{"formula": "Y4GeTe4", "sg": "C2/m", "case": "at 600 K", "xc": "r2SCAN+rVV10", "lattice thermal conductivity κL in the a direction [W m⁻¹ K⁻¹]": 1.7, "b-axis lattice thermal conductivity [W m⁻¹ K⁻¹]": 3.0, "κph ∥ c [W m⁻¹ K⁻¹]": 1.9}
{"formula": "MgSrBaSbAs", "sg": "Cmc2_1", "case": "at 600 K", "xc": "r2SCAN+rVV10", "phonon thermal conductivity [W m⁻¹ K⁻¹]": 1.1, "phonon thermal conductivity of the isotopically pure crystal [W m⁻¹ K⁻¹]": 1.1, "lattice thermal conductivity at a grain size of 100 nm [W m⁻¹ K⁻¹]": 0.87, "thermal diffusivity α (lattice only) [mm²/s]": 0.86, "isochoric volumetric heat capacity [MJ/(m³ K)]": 1.24, "heat-capacity-weighted anharmonic phonon linewidth as a percentage of frequency": 3.2}